Simulation summary

PtSSe on In2Se3-oct | r2SCAN+rVV10 | areal binding energy 13.87 meV/Å^2 | interfacial distance 3.465 angstrom | dipole-induced potential step at the interface -0.093 eV
GaSe/Mo0.25W0.75Se2 van der Waals heterostructure | r2SCAN+rVV10 | areal binding energy 14.56 meV/Å^2 | interfacial distance 3.53 angstrom | dipole-induced potential step at the interface -0.03 eV
WSi2N4 on Mo0.75W0.25Te2 | r2SCAN+rVV10 | areal binding energy 18.49 meV/Å^2 | interfacial distance 3.611 angstrom | dipole-induced potential step at the interface -0.157 eV
WTe2/Mo0.75W0.25Se2 van der Waals heterostructure | r2SCAN+rVV10 | areal binding energy 17.33 meV/Å^2 | interfacial distance 3.726 angstrom | dipole-induced potential step at the interface -0.052 eV
Mo0.75W0.25S2/PtSe2 van der Waals heterostructure | r2SCAN+rVV10 | areal binding energy 15.9 meV/Å^2 | interfacial distance 3.40 angstrom | dipole-induced potential step at the interface 0.0477 eV
WTe2 on MoSTe | r2SCAN+rVV10 | areal binding energy 17.6 meV/Å^2 | interfacial distance 3.95 angstrom | dipole-induced potential step at the interface 0.0261 eV
ZrSeS/SnSe2 van der Waals heterostructure | r2SCAN+rVV10 | areal binding energy 13.0 meV/Å^2 | interfacial distance 3.38 angstrom | dipole-induced potential step at the interface 0.0485 eV
PbO/PtSe2 van der Waals heterostructure | r2SCAN+rVV10 | areal binding energy 13.5 meV/Å^2 | interfacial distance 3.50 angstrom | dipole-induced potential step at the interface -0.460 eV
PtSeS/HfSeS van der Waals heterostructure | r2SCAN+rVV10 | areal binding energy 14.3 meV/Å^2 | interfacial distance 3.29 angstrom | dipole-induced potential step at the interface 0.0371 eV
HfNI/HgI2 van der Waals heterostructure | r2SCAN+rVV10 | areal binding energy 10.55 meV/Å^2 | interfacial distance 3.773 angstrom | dipole-induced potential step at the interface -0.046 eV
PtSe2/MoTeS van der Waals heterostructure | r2SCAN+rVV10 | areal binding energy 16.38 meV/Å^2 | interfacial distance 3.34 angstrom | dipole-induced potential step at the interface -0.069 eV
ZrS2/Mo0.5W0.5Se2 van der Waals heterostructure | r2SCAN+rVV10 | areal binding energy 15.7 meV/Å^2 | interfacial distance 3.41 angstrom | dipole-induced potential step at the interface 0.114 eV